Formula  Symmetry  Functional  Result
GaHfP2F  P-6m2, no. 187  PBE  conventional cell volume (5 atoms) 96.97 Å³; volume per atom 19.39 Å³
HfMoN2 (hafnium molybdenum nitride)  P-6, no. 174  PW91  unit cell volume (12 atoms) 141.1 Å³
MgHg2S3 (magnesium mercury sulfide)  Cm, no. 8  r2SCAN  volume of the unit cell 596.4 Å³; number of atoms in the cell 24
YZnPO  R-3m  PBEsol  volume of the conventional unit cell (hexagonal axes) 384.6 Å³; number of atoms in the cell 24
ScGaO3 (scandium gallium oxide)  C2/m, no. 12  r2SCAN  volume of the conventional unit cell 235.6 Å³; number of atoms in the cell 20
Sc3Ir2Co  P-3m1  MACE-MPA-0 (machine-learned potential)  unit cell volume 197.0 Å³; number of formula units Z 2
Li2ZnGeS4  Pc, no. 7  r2SCAN  volume of the conventional unit cell 321.3 Å³; number of formula units Z 2
β-ZrSi  Cmcm, no. 63  r2SCAN  volume of the unit cell (Z = 4) 141.0 Å³; volume per atom 17.62 Å³
cubic K2SiF6  Fm-3m  BLYP  unit cell volume (36 atoms) 580.7 Å³
InSnSe3 (indium tin selenide)  P-31m, no. 162  HSE06+D3  volume of the conventional unit cell 262.6 Å³; number of atoms in the cell 10
millerite (NiS)  R3m  PET-OMAD-S (machine-learned potential)  unit-cell volume (hexagonal axes) 237.4 Å³; number of formula units Z 9; volume per atom 13.19 Å³
Cd6ZnS7  R3m  r2SCAN  unit cell volume (hexagonal axes, 42 atoms) 1030 Å³
Fe-Pd-Pt compound FePd6Pt  P4/mmm, no. 123  PET-OMat-S (machine-learned potential)  unit cell volume 119.8 Å³; number of atoms in the cell 8; volume per atom 14.97 Å³
Ca2AuInO4  P4/mmm  PBE  cell volume V (Z = 1) 117.7 Å³
AgPb2Cu2(AsO4)3  I4_1/a, no. 88  r2SCAN  unit cell volume 2075 Å³; number of formula units Z 8; volume per atom 12.97 Å³
Pd-Sn compound Pd3Sn4  R-3m, no. 166  PBEsol  unit-cell volume (hexagonal axes) 436.2 Å³; number of formula units Z 3